First-principles data

Q: What does r²SCAN+U give for GaMnSr2O5 [P4/nmm]?
A: The cell volume V (Z = 2) is 230.6 Å³ and the volume per atom is 12.81 Å³.

Q: What does BEEF-vdW give for AuIn4As5 [Imm2]?
A: The unit cell volume is 589.4 Å³ and the number of formula units Z is 2.